Simulation summary

According to vdW-DF-cx, Zn3Ir3Co2 (Pmmm) (1 + 1 superlattice) has a total magnetic moment per atom of 0.41 μB per atom. At the DFT-r2SCAN level, VMnRh2 intermetallic (P4/mmm) shows a bulk resistivity times mean free path along the axis where the product is largest of 8.21 ×10⁻¹⁶ Ω m² and a degree of transport spin polarisation of -18 %. According to r²SCAN+rVV10, ZrGeSe3S (Cmc21) has an in-plane m_e* of 0.54 m₀, an electron density-of-states effective mass of 1.1 m₀, a 300 K effective density of conduction-band states N_C of 3.1e+19 cm^-3, a spacing of the two lowest CBs of 0.00 eV, a hole eff. mass of 0.58 m₀ and an in-plane m_h* of 0.49 m₀. According to r²SCAN+U, the (110) surface plane of trirutile Cr2TeO6 has a surface energy per unit area of 1.35 J m⁻².